Simulation summary

Within DFT-r2SCAN, Co2Si-type Ni2Ge (at 300 K) is found to have a percentage ratio of third-order to harmonic forces under classical thermal sampling of 21, a four-phonon percentage of the total scattering rate of heat-carrying phonons of 11 and a coherences' conductivity κC as a percentage of total lattice thermal conductivity of 15. Within r2SCAN+rVV10, monoclinic TlAlSe2 (space group C2/c) is found to have a mean Bader effective charge QB of Tl of 0.62 e, a mean Bader effective charge QB of Al of 2.23 e and a mean Bader effective charge QB of Se of -1.42 e. monoclinic C10H24N2NiO6 (space group C2) (at 3 GPa) was studied in DFT-HSE06, where its net magnetic moment μ equals 0.05 μB per atom. Within DFT-r2SCAN, CrFe6Ge (space group P4/mmm) is found to have an Im ε_inter at ħω = 0.5 eV of 53, an Im ε_inter at ħω = 0.75 eV of 39, an Im ε_inter at ħω = 1 eV of 37, an Im ε_inter at ħω = 1.25 eV of 31, an Im ε_inter at ħω = 1.5 eV of 36 and an Im ε_inter at ħω = 2 eV of 35.